First-principles data

isotropic Eliashberg theory in r2SCAN run on Sr2Mg16In (R3m) finished: superconducting critical temperature T_c (isotropic Migdal–Eliashberg, r2SCAN, with any spin–orbit coupling correction) = 0.0 K